compound  symmetry  theory  quadrupole coupling size (Ru) [MHz]  highest NQR line (Ru) [MHz]  field gradient Vzz (Si) [×10²¹ V/m²]  field gradient's asymmetry (Si)
monoclinic La₂Ru₂Si  C2/c  r²SCAN  157  42.7  -3.14  0.65